Sc-Au-Al compound ScAu<sub>8</sub>Al<sub>2</sub> [C2/m, monoclinic] by r²SCAN => E_above_hull 52 meV atom⁻¹, cohesive energy E<sub>c</sub> 3.90 eV/atom, Fermi-level density of states 0.26 per eV per atom, γ<sub>bare</sub> 6.7 mJ/(mol K²), density ρ 14.79 g cm⁻³, energy of formation including the spin-orbit interaction -0.409 eV/atom
iron aluminum germanide (FeAlGe) [Fddd, orthorhombic] by r2SCAN+DMFT at 600 K with a fixed double counting => relative DMFT spectral weight of the magnetic ions at the poorer gap edge (taken as 0 for no gap or a gap set by a wide band) 0.00 %, electronic heat capacity coefficient by DMFT 23.4 mJ/(mol K²)
Al2AsP [P-4m2] by first-order quasi-harmonic phonons in HSE06 (with r2SCAN's k-mesh correction) => HSE06 bulk modulus (Reuss average) at 300 K 81.4 GPa, coefficient of linear thermal expansion α<sub>L</sub> at 300 K, averaged over directions (HSE06 hybrid functional) 3.7 10⁻⁶/K, HSE06-calculated mean Grüneisen constant at 300 K 0.55, constant-pressure heat capacity C<sub>p</sub> at 300 K (HSE06) 85.2 J/(mol K), (∂P/∂T)_V at 300 K (HSE06) 0.90 MPa/K, vibrationally corrected HSE06 volume V at T = 300 K 21.81 A^3/atom
AsNi<sub>2</sub>Se<sub>3</sub> [P-3m1, trigonal] by r2SCAN+rVV10 => E_above_hull 76 meV atom⁻¹, cohesive energy E<sub>c</sub> 3.76 eV/atom, Fermi-level density of states 0.49 per eV per atom, γ<sub>bare</sub> 7.02 mJ/(mol K²), density ρ 6.82 g cm⁻³
Sr-Mg-In compound Sr<sub>2</sub>Mg<sub>2</sub>In<sub>3</sub> [Cmcm, orthorhombic] by r²SCAN => E_above_hull 29 meV atom⁻¹, cohesive energy E<sub>c</sub> 2.45 eV/atom, Fermi-level density of states 0.56 per eV per atom, γ<sub>bare</sub> 9.17 mJ/(mol K²), density ρ 4.49 g cm⁻³
L12 NbCo3 [Pm-3m] by PBEsol+DMFT => γ 12.360 mJ/(mol K²)
Cu-Rh-Al compound CuRhAl<sub>3</sub> [P3m1, trigonal] by PBEsol+DMFT => γ 2.920 mJ/(mol K²)
ordered SrCu<sub>2</sub>Ga<sub>1.5</sub>Al<sub>0.5</sub> [P-4m2, tetragonal] by r²SCAN => E_above_hull 71 meV atom⁻¹, cohesive energy E<sub>c</sub> 3.43 eV/atom, Fermi-level density of states 0.48 per eV per atom, γ<sub>bare</sub> 5.60 mJ/(mol K²), density ρ 5.88 g cm⁻³
Ba2AgBi [Fm-3m], element: Ag by r2SCAN+rVV10, harmonic => upper-to-lower edge frequency ratio of the lowest phonon band gap (r2SCAN, 1 if no gap) 1, zero-point energy (ZPE) calculated with r2SCAN 11.8 meV atom⁻¹, r2SCAN vibrational entropy at 298 K 225.2 J/(mol K), average vibrational frequency of Ag (r2SCAN) 48 cm⁻¹, mean force constant of Ag (r2SCAN) 15 N/m, r2SCAN rms vibrational amplitude of Ag per Cartesian direction at 0 K 0.0586 Å
Mg-Zr-Co-In compound MgZrCoIn [P4/nmm, tetragonal] by PBEsol+DMFT => γ 3.544 mJ/(mol K²)
Ti-Nb-Pt compound Ti<sub>2</sub>NbPt<sub>3</sub> [Imma, orthorhombic], (0 0 1) surface, thickness t = 11.8 Å by PBEsol+DMFT => γ 17.790 mJ/(mol K²)
PbS<sub>4</sub>Si [I-4, tetragonal] by PBEsol => lowest Γ-point phonon frequency excluding acoustic modes (imaginary reported as negative) 74.04 cm⁻¹, directionally averaged linear coefficient of thermal expansion (CTE) at 300 K 16.29 10⁻⁶/K, mean Gruneisen parameter ⟨γ⟩ (300 K) 0.469, C<sub>P</sub>(T = 300 K) 132.18 J/(mol K), entropy at 298.15 K 194.28 J/(mol K)
Ir-Rh compound IrRh<sub>3</sub> [Pm-3m, cubic], (1 1 1) surface, thickness t = 6.6 Å by PBEsol+DMFT => γ 21.048 mJ/(mol K²)
lead ruthenium oxide (PbRu<sub>2</sub>O<sub>6</sub>) [P-31m, trigonal], lattice parameters set to PbMn<sub>2</sub>O<sub>6</sub> values by PBEsol+DMFT => γ 31.644 mJ/(mol K²)
La-Ir-Ag compound La<sub>3</sub>IrAg<sub>2</sub> [Cmmm, orthorhombic] by r²SCAN => E_above_hull 56 meV atom⁻¹, cohesive energy E<sub>c</sub> 4.55 eV/atom, Fermi-level density of states 0.83 per eV per atom, γ<sub>bare</sub> 11.82 mJ/(mol K²), density ρ 8.81 g cm⁻³, energy of formation including the spin-orbit interaction -0.436 eV/atom
calcium gallium nitride (Ca<sub>3</sub>Ga<sub>2</sub>N<sub>4</sub>) [C2/c, monoclinic] by first-order quasi-harmonic phonons in HSE06 (with r2SCAN's k-mesh correction) => HSE06 bulk modulus (Reuss average) at 300 K 109.5 GPa, linear expansion coefficient α averaged over 300–1000 K with the HSE06 hybrid functional 11.4 10⁻⁶/K, coefficient of linear thermal expansion α<sub>L</sub> at 300 K, averaged over directions (HSE06 hybrid functional) 10.0 10⁻⁶/K, HSE06-calculated mean Grüneisen constant at 300 K 1.39, constant-pressure heat capacity C<sub>p</sub> at 300 K (HSE06) 181.8 J/(mol K), (∂P/∂T)_V at 300 K (HSE06) 3.37 MPa/K
Sc-Fe-Ir compound ScFeIr [Imma, orthorhombic] by r²SCAN => E_above_hull 76 meV atom⁻¹, cohesive energy E<sub>c</sub> 5.94 eV/atom, Fermi-level density of states 0.54 per eV per atom, γ<sub>bare</sub> 3.84 mJ/(mol K²), density ρ 10.36 g cm⁻³, energy of formation including the spin-orbit interaction -0.675 eV/atom
Pd-Au compound PdAu [R-3m, rhombohedral] by a learned potential, quasi-harmonic to first order, at constant pressure, without any electrons' part, on a structure that the potential relaxed and DFT didn't => MLIP-predicted specific heat at constant pressure at 300 K 49.4 J/(mol K)
Co-Ni compound Co<sub>2</sub>Ni<sub>7</sub> [P-31m, trigonal] by r²SCAN => E_above_hull 13 meV atom⁻¹, cohesive energy E<sub>c</sub> 4.67 eV/atom, Fermi-level density of states 0.97 per eV per atom, γ<sub>bare</sub> 20.52 mJ/(mol K²), density ρ 9.25 g cm⁻³
I<sub>5</sub>SiY<sub>4</sub> [C2/m, monoclinic] by r2SCAN+rVV10 => E_above_hull 0.0 meV atom⁻¹, cohesive energy E<sub>c</sub> 4.33 eV/atom, Fermi-level density of states 0.34 per eV per atom, γ<sub>bare</sub> 8.0 mJ/(mol K²), density ρ 5.10 g cm⁻³, energy of formation including the spin-orbit interaction -1.370 eV/atom
ordered Ga<sub>0.5</sub>Al<sub>0.5</sub> [I4<sub>1</sub>/amd, tetragonal] by r²SCAN => E_above_hull 95 meV atom⁻¹, cohesive energy E<sub>c</sub> 3.12 eV/atom, Fermi-level density of states 0.37 per eV per atom, γ<sub>bare</sub> 0.86 mJ/(mol K²), density ρ 4.85 g cm⁻³
titanium silicide (Ti<sub>3</sub>Si) [Cmcm, orthorhombic] by PBEsol+DMFT => γ 8.912 mJ/(mol K²)
I<sub>8</sub>KTe<sub>2</sub> [C2/m, monoclinic] by r2SCAN+rVV10 => E_above_hull 37 meV atom⁻¹, cohesive energy E<sub>c</sub> 1.98 eV/atom, Fermi-level density of states 0.09 per eV per atom, γ<sub>bare</sub> 2.4 mJ/(mol K²), density ρ 4.68 g cm⁻³, energy of formation including the spin-orbit interaction -0.381 eV/atom
Sr-Ir-Pt-Ga compound Sr<sub>2</sub>Ir<sub>3</sub>PtGa<sub>4</sub> [P-4m2, tetragonal] by r²SCAN => E_above_hull 33 meV atom⁻¹, cohesive energy E<sub>c</sub> 4.91 eV/atom, Fermi-level density of states 0.37 per eV per atom, γ<sub>bare</sub> 8.7 mJ/(mol K²), density ρ 10.67 g cm⁻³, energy of formation including the spin-orbit interaction -0.684 eV/atom
Ir-Zn-Ga compound Ir<sub>2</sub>Zn<sub>3</sub>Ga [C2/c, monoclinic] by r²SCAN => E_above_hull 100 meV atom⁻¹, cohesive energy E<sub>c</sub> 3.85 eV/atom, Fermi-level density of states 0.37 per eV per atom, γ<sub>bare</sub> 5.28 mJ/(mol K²), density ρ 11.03 g cm⁻³, energy of formation including the spin-orbit interaction -0.259 eV/atom
Fe5Al4Si [P4/mmm], (110) surface, 6.0 Å film by PBEsol+DMFT => γ 136.1 mJ/(mol K²)
Mo-Ru compound MoRu<sub>7</sub> [P-6m2, hexagonal] by r²SCAN => constant-pressure heat capacity at 300 K 191.2 J/(mol K), heat capacity per unit mass at 300 K 0.238 J/g·K, molar electronic heat capacity C<sub>e</sub> 4.0 J/(mol K)
Mg-Ag compound Mg<sub>7</sub>Ag<sub>2</sub> [P-3m1, trigonal] by r²SCAN => E_above_hull 41 meV atom⁻¹, cohesive energy E<sub>c</sub> 2.05 eV/atom, Fermi-level density of states 0.29 per eV per atom, γ<sub>bare</sub> 6.21 mJ/(mol K²), density ρ 3.53 g cm⁻³
Cu(NO3)2 [P-1] by r2SCAN+rVV10 => S<sub>vib</sub>(100 K) 44.1 J/(mol K), S<sub>vib</sub>(200 K) 105.3 J/(mol K), S<sub>vib</sub>(298 K) 153.9 J/(mol K), S<sub>vib</sub>(600 K) 267.3 J/(mol K), S<sub>vib</sub>(1000 K) 367.2 J/(mol K)
Ca-Pd-Ag compound Ca<sub>8</sub>PdAg<sub>2</sub> [C2/m, monoclinic] by r²SCAN => E_above_hull 62 meV atom⁻¹, cohesive energy E<sub>c</sub> 2.63 eV/atom, Fermi-level density of states 0.85 per eV per atom, γ<sub>bare</sub> 22.1 mJ/(mol K²), density ρ 3.10 g cm⁻³
Ni-Ir compound NiIr<sub>2</sub> [P-3m1, trigonal] by r²SCAN => E_above_hull 43 meV atom⁻¹, cohesive energy E<sub>c</sub> 6.27 eV/atom, Fermi-level density of states 1.06 per eV per atom, γ<sub>bare</sub> 7.47 mJ/(mol K²), density ρ 18.6 g cm⁻³, energy of formation including the spin-orbit interaction 0.017 eV/atom
Cl<sub>12</sub>CuRb<sub>4</sub>Sb<sub>2</sub> [C2/m, monoclinic] by r2SCAN+rVV10 => E_above_hull 0.0 meV atom⁻¹, cohesive energy E<sub>c</sub> 3.12 eV/atom, Fermi-level density of states 0.12 per eV per atom, γ<sub>bare</sub> 5.1 mJ/(mol K²), density ρ 3.35 g cm⁻³, energy of formation including the spin-orbit interaction -1.602 eV/atom